We ran r2SCAN+rVV10 on TaY₆O₁₂ (R3̄, No. 148) and found that its optical transmission window width above the lowest-energy plasmon is 0.00 eV, its width of the photon-energy interval showing hyperbolic behaviour is 0.00 eV, its CIELAB chroma C*ab is 4, its CIE 1976 lightness (L*) is 35, its red–green coordinate a* is -1 and its CIELAB b* is -4.
We ran r2SCAN+rVV10 on AgTe3 (Im-3m) and found that its optical transmission window width above the lowest-energy plasmon is 0.00 eV, its width of the photon-energy interval showing hyperbolic behaviour is 0.00 eV, its CIELAB chroma C*ab is 30, its CIE 1976 lightness (L*) is 94, its red–green coordinate a* is -9 and its CIELAB b* is 29.